NaVWO6 [F-43m], temperature: 600
functional: self-consistent phonons (a learned potential corrected by r2SCAN+U, on DFT's structure as the potential relaxed it when warm)
static frequency of the softest supercell mode at 600 K from SCPH with a machine-learned potential corrected to r2SCAN+U: -87 1/cm
static frequency of the softest cell-doubling phonon at 600 K (SCPH, r2SCAN+U-corrected potential): -39 1/cm
static frequency of the lowest Γ-point optical phonon at 600 K (SCPH, r2SCAN+U-corrected potential): -87 1/cm
static ω(Γ) of the lowest optical branch, if polar (SCPH, T = 600 K, ML potential corrected to r2SCAN+U): -87 1/cm
anharmonicity measure σ at 600 K from SCPH with an r2SCAN+U-corrected potential: 0.82
anharmonicity metric σ calculated by SCPH at 600 K with a potential corrected against r2SCAN+U (zero-point motion omitted): 0.84

orthorhombic perovskite CaZrS3, substitutional niobium impurity at the zirconium site
functional: r2SCAN with HSE06 band edges
remark: further charges may be stable
emission FWHM at 300 K for hole capture in charge state 0: 0.32 eV

SrCo2As2 [I4/mmm], (103) facet, top layer Co, then As
functional: DFT-r2SCAN
isotropic part of the surface stress tensor (positive for tension): 0.0 N/m

Ba9Ca17PdO27 [P3m1]
functional: DFT-PBEsol
ΔE_f: -2.7 eV atom⁻¹